First-principles data

Crystal  Symmetry  Theory  Result
ZrTi₂In₅  I4/mmm, #139  r²SCAN  volume of the conventional unit cell 329.3 Å³; number of atoms in the cell 16; volume per atom 20.58 Å³
RbC8  P6/mmm  PBE  unit-cell volume 122.7 Å³; number of formula units Z 1; volume per atom 13.63 Å³
cerussite (PbCO₃)  -  HSE06  conventional cell volume (20 atoms) 274.6 Å³
K2GeF6  P-3m1  SevenNet-0 (machine-learned potential)  unit cell volume 136.6 Å³; number of formula units Z 1
Sr₂Ga₂TaNbO₁₀  P1̄, #2  PBEsol  unit-cell volume (16 atoms) 217.7 Å³
perovskite LaNiO₃  R3̄c, #167  r²SCAN  unit cell volume (hexagonal axes) 333.5 Å³; number of atoms in the cell 30
NaH  Fm-3m  LDA  cell volume V (8 atoms) 103.7 Å³; volume per atom 12.97 Å³
SrYSi  I4/mmm, #139  PBEsol  volume of the conventional unit cell 346.3 Å³; number of formula units Z 4; volume per atom 28.86 Å³